First-principles data

We ran GGA-PBE on HfIn2Si2Zr (#164) and found that its cell volume V (6 atoms) is 117.0 Å³.

We ran GGA-PBE on Re7Si6U4 (#229) and found that its unit cell volume is 560.7 Å³ and its number of atoms in the cell is 34.

We ran r2SCAN meta-GGA on AuIn4Sb (#166) and found that its cell volume (hexagonal axes, Z = 3) is 493.1 Å³.

We ran r2SCAN meta-GGA on Au2SnSr3 (#123) and found that its volume of the conventional unit cell (Z = 1) is 175.8 Å³ and its volume per atom is 29.30 Å³.

When Cd2HgTe3 (#9) is calculated with r2SCAN+rVV10, the volume of the unit cell (24 atoms) is 831.4 Å³ and the volume per atom is 34.64 Å³.

When AgI4Li2Na (#39) is calculated with DFT-LDA, the volume of the conventional unit cell is 1053 Å³ and the number of formula units Z is 4.

We ran r2SCAN meta-GGA on GaNiZn2 (#194) and found that its unit cell volume is 109.6 Å³, its number of formula units Z is 2 and its volume per atom is 13.70 Å³.

When F7KSnZr (#53) is calculated with PBE0, the unit cell volume (40 atoms) is 633.6 Å³ and the volume per atom is 15.84 Å³.

We ran vdW-DF3-opt2 on Zr4RuAlC2 (P-6m2) and found that its unit cell volume (8 atoms) is 130.2 Å³.

We ran r2SCAN meta-GGA on CsHgNaS2 (#119) and found that its unit cell volume is 280.8 Å³, its number of formula units Z is 2 and its volume per atom is 28.08 Å³.

When γ-NaAsSe2 (Pc) is calculated with r2SCAN+rVV10, the unit cell volume is 817.0 Å³ and the number of atoms in the cell is 32.

When ScRu2Ga (P4/mmm) is calculated with r2SCAN meta-GGA, the unit cell volume (4 atoms) is 58.96 Å³.

We ran GGA-PBEsol on CoNbSn half-Heusler and found that its unit cell volume (12 atoms) is 204.5 Å³ and its volume per atom is 17.04 Å³.

We ran GAM on CuGe2Ir4Mn (#123) (remark: not the ground state) and found that its unit-cell volume (Z = 1) is 110.3 Å³.

When Hf3Ta4TiSi4 (Amm2) is calculated with MACE-MPA-0 (machine-learned potential), the volume of the conventional unit cell is 407.5 Å³ and the number of formula units Z is 2.

We ran r2SCAN meta-GGA on GaS3Sr (#5) and found that its unit cell volume (160 atoms) is 3827 Å³.

We ran r2SCAN meta-GGA on PtTa (#123) and found that its volume of the conventional unit cell (2 atoms) is 32.26 Å³.

We ran r2SCAN meta-GGA on CdCo6Si3Zn2 (#65) and found that its cell volume (24 atoms) is 273.0 Å³ and its volume per atom is 11.38 Å³.

When HgNb2Zn5 (#123) is calculated with r2SCAN+rVV10, the unit cell volume is 124.6 Å³ and the number of formula units Z is 1.

We ran r2SCAN meta-GGA on KS2Sc (#164) and found that its unit cell volume is 93.05 Å³ and its number of atoms in the cell is 4.

We ran rev-vdW-DF2 on disodium tellurite (#28) and found that its unit cell volume (12 atoms) is 191.1 Å³.

When F48Sn7Ti8Zn (#225) is calculated with PBE0, the cell volume V is 4828 Å³, the number of formula units Z is 4 and the volume per atom is 18.86 Å³.

We ran r2SCAN meta-GGA on copper orthoborate (#189) and found that its cell volume is 174.1 Å³, its number of atoms in the cell is 11 and its volume per atom is 15.83 Å³.

We ran r2SCAN meta-GGA on Hf4MnZn3 (#123) and found that its volume of the unit cell is 137.4 Å³ and its number of atoms in the cell is 8.